Simulation summary

Ba2ErNbO6 [Fm-3m]
functional: r²SCAN
field gradient Vzz (Ba): 0.00 ×10²¹ V/m²
field gradient Vzz (Er): 0.00 ×10²¹ V/m²
field gradient Vzz (Nb): 0.00 ×10²¹ V/m²
field gradient Vzz (O): -1.05 ×10²¹ V/m²
field gradient's asymmetry (O): 0.00
quadrupole coupling size (O): 0.649 MHz

Nb2V3Ge [R-3m]
functional: r²SCAN
field gradient Vzz (Nb): -3.21 ×10²¹ V/m²
field gradient's asymmetry (Nb): 0.00
quadrupole coupling size (Nb): 24.8 MHz
highest NQR line (Nb): 4.14 MHz
field gradient Vzz (V): -1.67 ×10²¹ V/m²
field gradient's asymmetry (V): 0.82

Pt9Zn2Sb [P4/mmm, no. 123]
functional: r²SCAN
field gradient Vzz (Zn): -0.15 ×10²¹ V/m²
field gradient's asymmetry (Zn): 0.00
quadrupole coupling size (Zn): 0.440 MHz
highest NQR line (Zn): 0.132 MHz
field gradient Vzz (Sb): 6.68 ×10²¹ V/m²
field gradient's asymmetry (Sb): 0.00

Ti2Fe3Ge [P63/mmc]
functional: r²SCAN
field gradient Vzz (Ti): -1.66 ×10²¹ V/m²
field gradient's asymmetry (Ti): 0.00
quadrupole coupling size (Ti): 9.91 MHz
highest NQR line (Ti): 2.12 MHz
field gradient Vzz (Fe): -5.56 ×10²¹ V/m²
field gradient's asymmetry (Fe): 0.30

Ag4SeF [P21/m, no. 11]
functional: r²SCAN
field gradient Vzz (Se): -15.8 ×10²¹ V/m²
field gradient's asymmetry (Se): 0.42
field gradient Vzz (F): 7.26 ×10²¹ V/m²
field gradient's asymmetry (F): 0.23

Sr3ErRhO6 [R-3c, no. 167]
functional: r²SCAN
field gradient Vzz (O): 7.95 ×10²¹ V/m²
field gradient's asymmetry (O): 0.15
quadrupole coupling size (O): 4.92 MHz
highest NQR line (O): 1.47 MHz

Ba3Pd8Bi [R3m, no. 160]
functional: r²SCAN
field gradient Vzz (Bi): 4.34 ×10²¹ V/m²
field gradient's asymmetry (Bi): 0.00
quadrupole coupling size (Bi): 44.3 MHz
highest NQR line (Bi): 7.39 MHz

KTl2MoF6 [Fm-3m, no. 225]
functional: r2SCAN+U
field gradient Vzz (K): 0.00 ×10²¹ V/m²
field gradient Vzz (Tl): 0.00 ×10²¹ V/m²
field gradient Vzz (Mo): 0.00 ×10²¹ V/m²
field gradient Vzz (F): 5.13 ×10²¹ V/m²
field gradient's asymmetry (F): 0.00